{"formula": "monoclinic Ag2Mo2O7 (disilver dimolybdate)", "sg": "P21/c, monoclinic", "xc": "r2SCAN+rVV10", "unit-cell volume (22 atoms) [Å³]": 290.8}
{"formula": "orthorhombic YNiRh2Si2", "sg": "Imma, orthorhombic", "xc": "DFT-r2SCAN", "cell volume V [Å³]": 359.5, "number of formula units Z": 4}
{"formula": "tetragonal Sr2Si (distrontium silicide)", "sg": "P4/nmm, tetragonal", "xc": "DFT-PBE", "unit cell volume (Z = 2) [Å³]": 209.9}
{"formula": "rhombohedral Ga6P5As", "sg": "R3, rhombohedral", "xc": "DFT-PBE", "cell volume V (hexagonal axes) [Å³]": 766.2, "number of formula units Z": 3, "volume per atom [Å³]": 21.28}
{"formula": "orthorhombic CsCoCrF6", "sg": "Imma, orthorhombic", "xc": "r2SCAN+U", "unit-cell volume (36 atoms) [Å³]": 559.1}
{"formula": "orthorhombic Y3Sc4InN8", "sg": "Pmmm, orthorhombic", "xc": "DFT-PBEsol", "unit-cell volume [Å³]": 201.6, "number of atoms in the cell": 16}
{"formula": "zinc orthosilicate-II", "xc": "PET-OMat-S (machine-learned potential)", "volume of the unit cell [Å³]": 330.7, "number of formula units Z": 4}
{"formula": "tetragonal LiLa2AuO2S2", "sg": "P-4m2, tetragonal", "xc": "MACE-MPA-0+D3(BJ) (machine-learned potential)", "cell volume V (Z = 1) [Å³]": 138.7}
{"formula": "trigonal SbSeBr (antimony selenide bromide)", "sg": "P3m1, trigonal", "xc": "HSE06+D3", "unit cell volume (3 atoms) [Å³]": 90.79}
{"formula": "Ta4Co3", "sg": "P6/mmm", "xc": "DFT-r2SCAN", "unit cell volume [Å³]": 100.8, "number of atoms in the cell": 7}
{"formula": "Zn2SnSiAs4", "sg": "I-4", "xc": "SCAN0", "cell volume [Å³]": 366.0, "number of atoms in the cell": 16}
{"formula": "K2HfS3", "sg": "P63/mcm", "xc": "DFT-r2SCAN", "unit-cell volume (Z = 4) [Å³]": 598.8}
{"formula": "C6H6I2N2O", "sg": "P-1", "xc": "r2SCAN+rVV10", "unit cell volume (34 atoms) [Å³]": 440.6}
{"formula": "orthorhombic Al4AsPSb2", "sg": "Fmm2, orthorhombic", "xc": "DFT-PBE", "cell volume V [Å³]": 1657, "number of formula units Z": 8}
{"formula": "hexagonal Ti3MoS8", "sg": "P-6m2, hexagonal", "xc": "PBE+D3(BJ)", "volume of the conventional unit cell (12 atoms) [Å³]": 215.9}
{"formula": "rhombohedral GaAlNAs", "sg": "R3m, rhombohedral", "xc": "PET-MAD-S 1.6 (machine-learned potential)", "unit-cell volume (hexagonal axes) [Å³]": 192.4, "number of atoms in the cell": 12, "volume per atom [Å³]": 16.03}
{"formula": "rhombohedral Ga2BiAs", "sg": "R3m, rhombohedral", "xc": "DFT-PBEsol", "unit cell volume (hexagonal axes, Z = 3) [Å³]": 324.9}
{"formula": "orthorhombic Nb2VO5", "sg": "Cmcm, orthorhombic", "xc": "r2SCAN+U", "volume of the conventional unit cell (32 atoms) [Å³]": 359.0, "volume per atom [Å³]": 11.22}
{"formula": "monoclinic FeCoSi2", "sg": "C2/m, monoclinic", "xc": "optPBE-vdW", "volume of the conventional unit cell [Å³]": 86.71, "number of formula units Z": 2}
{"formula": "cubic V6NiGe", "sg": "Pm-3, cubic", "xc": "DFT-r2SCAN", "cell volume V (Z = 1) [Å³]": 103.3}
{"formula": "orthorhombic Cs2HgClBr3", "sg": "Immm, orthorhombic", "xc": "PET-MAD-S 1.6 (machine-learned potential)", "cell volume V (14 atoms) [Å³]": 549.8}
{"formula": "rhombohedral WNbCSi", "sg": "R3m, rhombohedral", "xc": "DFT-PBE", "volume of the unit cell (hexagonal axes, Z = 3) [Å³]": 164.6}
{"formula": "tetragonal YNi2P2", "sg": "I4/mmm, tetragonal", "xc": "SevenNet-l3i5 (machine-learned potential)", "unit cell volume [Å³]": 141.1, "number of atoms in the cell": 10}
{"formula": "monoclinic Li8SrMgB4O12", "sg": "P2/m, monoclinic", "xc": "DFT-PBE", "unit-cell volume [Å³]": 262.7, "number of atoms in the cell": 26}